Calculated properties

Within HSE06 + SOC, Al0.375Ga0.625N/Al0.25Ga0.75N on Al0.875Ga0.125N(0001) is found to have a CBM of the second layer relative to the first layer of -0.158 eV, a calculated bandgap of the first layer of 4.119 eV and a calculated bandgap of the second layer of 3.846 eV. MgSe0.875Te0.125/In0.375Al0.625As on InP(110) was studied in HSE06 + SOC (remark: this method failed a lab check: barrier for electrons), where its CBM of the second layer relative to the first layer equals -0.290 eV. Within HSE06 + SOC, the junction between In<sub>0.4375</sub>Al<sub>0.5625</sub>As<sub>0.375</sub>Sb<sub>0.625</sub> and GaAs<sub>1−x</sub>Sb<sub>x</sub> (x = 0.6875) on a (110) GaSb substrate is found to have a CBM of the second layer relative to the first layer of -0.571 eV, a VBM of the first layer relative to the second layer of -0.332 eV, a calculated bandgap of the first layer of 1.083 eV and a calculated bandgap of the second layer of 0.179 eV. Within HSE06 + SOC, the junction between In<sub>0.125</sub>Ga<sub>0.875</sub>As<sub>0.4375</sub>P<sub>0.5625</sub> and Zn<sub>x</sub>Cd<sub>1−x</sub>S (x = 0.375) on a (110) GaAs substrate (remark: this method failed a lab check: barrier for electrons) is found to have a CBM of the second layer relative to the first layer of -0.430 eV.